First-principles data

LaRhPtSi2 [P4/nmm]
functional: PBEsol+DMFT
electronic heat capacity coefficient γ: 4.875 mJ/(mol K²)

MgYNi2P2 [P-3m1, No. 164]
functional: PBEsol+DMFT
electronic heat capacity coefficient γ: 4.860 mJ/(mol K²)

SrAgGe [P-6m2, No. 187]
functional: r²SCAN
energy above hull: 31 meV/atom
cohesive energy: 3.32 eV/atom
states at Fermi level: 0.36 per eV per atom
unenhanced Sommerfeld coefficient: 2.58 mJ/(mol K²)
density: 5.97 g/cm³

TiAs [P6_3/mmc, No. 194]
functional: r²SCAN
vibrational entropy (50 K): 3.0 J/(mol K)
vibrational entropy (100 K): 14.6 J/(mol K)
vibrational entropy (200 K): 38.4 J/(mol K)
vibrational entropy (298 K): 55.8 J/(mol K)
vibrational entropy (600 K): 89.0 J/(mol K)
vibrational entropy (1000 K): 114.2 J/(mol K)

CsCr(CO3)2 [R-3]
functional: r2SCAN+U
isochoric heat capacity (50 K): 33 J/(mol K)
isochoric heat capacity (100 K): 72 J/(mol K)
isochoric heat capacity (200 K): 123 J/(mol K)
isochoric heat capacity (298 K): 154 J/(mol K)
isochoric heat capacity (600 K): 206 J/(mol K)
isochoric heat capacity (1000 K): 230 J/(mol K)

Zr3Fe2Co [P4/mmm, No. 123]
functional: PBEsol+DMFT
electronic heat capacity coefficient γ: 19.854 mJ/(mol K²)

Ca6TiO8 [Fm-3m, No. 225]
functional: r²SCAN
isochoric heat capacity (50 K): 24 J/(mol K)
isochoric heat capacity (100 K): 108 J/(mol K)
isochoric heat capacity (200 K): 243 J/(mol K)
isochoric heat capacity (298 K): 303 J/(mol K)
isochoric heat capacity (600 K): 354 J/(mol K)
isochoric heat capacity (1000 K): 366 J/(mol K)

NbFeRhGa [F-43m, No. 216]
functional: r²SCAN
energy above hull: 71 meV/atom
cohesive energy: 5.25 eV/atom
states at Fermi level: 0.32 per eV per atom
unenhanced Sommerfeld coefficient: 3.00 mJ/(mol K²)
density: 9.38 g/cm³